When ruthenium aluminide (110)/pentatitanium trisilicide (10$\bar{1}$0) is calculated with r²SCAN+rVV10, the interfacial work of separation is 4.99 J m⁻², the minimum distance across the interface d$_{min}$ is 2.30 Å and the CPD is 0.185 eV.